Simulation summary

formula  symmetry  system  method  remark  result
La2ZrScGe2  Immm, No. 71  -  PBEsol  -  E_f -0.69 eV/atom
KNaPuBr6  P-31c, No. 163  -  r²SCAN+rVV10 shifted to the HSE06 gap  -  ordinary refractive index at 589 nm 1.91; nc(589 nm) 1.88
BaPd(010) [Cmcm] on a Pd3Sn(100) [Pm-3m] substrate  -  -  r²SCAN+rVV10  -  work of separation (WoS) 1.96 J/m^2; shortest nearest-neighbour distance across the interface 2.81 angstrom; Φ(film) − Φ(substrate) -2.80 eV
lutetium pyrogermanate  P-1, No. 2  -  r²SCAN  -  effective mass of holes at an angle of 11° to [011] 2.9 mₑ; effective mass of holes at an angle of 17° to [11−1] 4.6 mₑ; effective mass of holes at an angle of 6° to [1−10] 7.6 mₑ
CuGaTe2  R3m  (10-11) surface, ending in Cu over Te  r²SCAN+rVV10  -  work function Φ 4.27 eV
boron monosulfide  P2/m, No. 10  temperature: 300  Boltzmann equation in r²SCAN  -  orientation-averaged phonon thermal conductivity at room temperature from r²SCAN Boltzmann transport calculations 36.31 W/(m·K); mode-averaged phonon linewidth normalized by frequency at room temperature with the r2SCAN meta-GGA 0.4 %
Pd7InP2  I4/mmm  -  r²SCAN  -  Fermi-level DOS projected onto Pd 4d orbitals (per eV per Pd atom) 0.30; Fermi-level DOS projected onto In 5s orbitals (per eV per In atom) 0.097; Fermi-level DOS projected onto In 5p orbitals (per eV per In atom) 0.17; Fermi-level DOS projected onto P 3p orbitals (per eV per P atom) 0.54
ThFeAsN  P4/nmm, No. 129  -  r²SCAN  -  ab-plane effective electron mass 0.54 mₑ; electron m* (∥ c) 2.1 mₑ
Cs2PdI2Br4  I4/mmm  electrons  r²SCAN + spin-orbit coupling  The undoped crystal's own electrons and holes change the coefficient by 10 μV/K or more up to 10¹⁸ per cm³ at 600 K and up to 10¹⁹ at 900 K, and the second set's often at heavier doping and lower temperature too. Those values hang on the gap, and on giving electrons and holes the same relaxation time. r2SCAN usually makes a gap too narrow. HSE06 gives these bands a gap of 1.02 eV  max. power factor/τ (T = 300 K) 15 ×10¹⁰ W/(m K² s); max. power factor/τ (T = 600 K) 42 ×10¹⁰ W/(m K² s); max. power factor/τ (T = 900 K) 63 ×10¹⁰ W/(m K² s)
CuP10  P-1, No. 2  neutral P vacancy (VP), site 2i at 0.05 0.32 0.92, P-rich  r²SCAN+rVV10  -  formation energy of the unrelaxed defect 2.97 eV; ΔM_net 1 Bohr magnetons
FeZnPb2O6  R3, No. 146  +3% uniaxial strain along [0001], other dimensions held  PET-OMat-S (machine-learned potential)  -  E(ε) − E(0) 6.071 meV/atom; uniaxial stress σ (positive in tension) 4.948 GPa
NbW3Ni2Al6  R3m, No. 160  -  PBEsol  -  electronic DOS in a window of about ±0.4 eV centered on the Fermi energy 0.348 states/eV per atom; G_VRH 136.3 GPa; isotropic Young's modulus in the Voigt–Reuss–Hill (VRH) scheme 332.1 GPa; ω_max(Γ) of the simulation cell 586.0 1/cm; E_mix (ref. W2NiAl3 and Nb2NiAl3, both R-3m) -12.89 meV/atom; ν_VRH 0.218